First-principles data

## V2MoZn (P4/mmm)
r2SCAN results
spectral reflectance R(λ) at 450 nm: 55 %
spectral reflectance R(λ) at 550 nm: 62 %
spectral reflectance R(λ) at 633 nm: 62 %
spectral reflectance R(λ) at 650 nm: 62 %

## indium(I) selenide (P-3m1)
r2SCAN results
spread of the SC gap Δ(k) over the FS (r2SCAN, incl. any SOC correction): 29 %
clean-limit λL (r2SCAN, SOC-corrected where applicable): 55 nm
ξ_clean (r²SCAN, incl. spin-orbit coupling correction, if any): 301 nm
product λ⟨ω²⟩ of EPC constant and mean square phonon frequency in r2SCAN, with any SOC correction: 65 meV²
α²F-weighted log-average phonon energy from r2SCAN, including any correction for SOC: 8.2 meV
pair-breaking current density in the absence of defects: 10.9 MA/cm²

## CsCrW2O8 (P-3m1)
HSE06 results
calculated energy gap: 4.68 eV

## (11-20) RbSbTe2 surface (R3m), film 8.9 angstroms in thickness
HISS results
calculated lowest direct band-gap energy E_dir: 2.023 eV